First-principles data

Calculations on Sc2TiN3 (Cmmm) with r²SCAN (remark: doubtful) yield a total energy with respect to the I4/mmm-ordered phase of 4.956 meV/atom.